DFT results

Formula & Space group & Method & Result \\
\hline
In5As4Sb & I-4 & PBEsol+D3(BJ) & cell volume V 580.3 Å³; number of formula units Z 2 \\
C$_{7}$H$_{6}$P$_{2}$ & #4 & r2SCAN+D3(BJ) & conventional cell volume 349.8 Å³; number of formula units Z 2; volume per atom 11.66 Å³ \\
V$_{5}$Pt & #12 & PET-MAD-S 1.6 (machine-learned potential) & unit-cell volume (Z = 2) 161.7 Å³ \\
RaSc$_{2}$Os & #63 & DFT-r2SCAN & cell volume V 1100 Å³; number of formula units Z 8 \\
Fe$_{3}$S & #82 & DFT-r2SCAN & unit cell volume 392.6 Å³; number of formula units Z 8 \\
ZnSe & - & PET-OMAD-S (machine-learned potential) & conventional cell volume 179.0 Å³; number of formula units Z 4; volume per atom 22.38 Å³ \\
Zr$_{3}$Zn & #139 & DFT-PBEsol & volume of the conventional unit cell 158.5 Å³; number of formula units Z 2 \\
LiGeI$_{3}$ & #156 & r2SCAN+rVV10 & cell volume (5 atoms) 171.2 Å³; volume per atom 34.24 Å³ \\